HfVSe2Te2 (P2/m) | rVV10 | volume of the unit cell (Z = 1): 157.8 Å³ | volume per atom: 26.30 Å³
Cu4P4As7N (P1) | PET-MAD-S 1.6 (machine-learned potential) | cell volume V: 294.8 Å³ | number of formula units Z: 1
La2Rh2Sn3Ge (Amm2) | r2SCAN | volume of the unit cell: 380.3 Å³ | number of formula units Z: 2
Ti$_{2}$Al$_{3}$C$_{4}$ (P6$_{3}$/mmc, #194) | PET-OMAD-S (machine-learned potential) | unit cell volume: 192.0 Å³ | number of formula units Z: 2
Ba$_{2}$Ni$_{5}$Ge$_{4}$ (C2/m, #12) | PBEsol | conventional cell volume (Z = 2): 410.0 Å³
Al2InAs3 (Cmc21) | r2SCAN+rVV10 | unit cell volume: 583.6 Å³ | number of atoms in the cell: 24
InP (P-6m2) | SevenNet-l3i5 (machine-learned potential) | conventional cell volume (2 atoms): 44.38 Å³
ZrS$_{3}$ (P2$_{1}$/m, #11) | GFN1-xTB (tight binding) (remark: doubtful: it relaxed to a cell whose proportions differ from the given one's by over 8%) | volume of the conventional unit cell: 151.8 Å³ | number of atoms in the cell: 8 | volume per atom: 18.97 Å³
Hf$_{2}$CrN (R$\bar{3}$m, #166) | HSE06 | unit cell volume (hexagonal axes, Z = 3): 196.7 Å³
TaWMoAl (F-43m) | PBE | unit cell volume: 260.0 Å³ | number of formula units Z: 4
Fr$_{2}$Bi$_{2}$O$_{5}$ (P1, #1) | r2SCAN | conventional cell volume (9 atoms): 215.5 Å³
YMgGa (P$\bar{6}$2m, #189) | r2SCAN+rVV10 | cell volume (9 atoms): 200.6 Å³ | volume per atom: 22.29 Å³
Zr2TiO6 (P-1) | r2SCAN | volume of the unit cell (Z = 4): 406.4 Å³
Cu4ICl3 (P-43m) | LDA | unit cell volume: 158.6 Å³ | number of formula units Z: 1
BaAg$_{2}$Zn$_{3}$ (C2/m, #12) | r2SCAN | cell volume (Z = 4): 533.5 Å³
MnGaAl (P4/nmm, #129) | r2SCAN | cell volume V (6 atoms): 87.24 Å³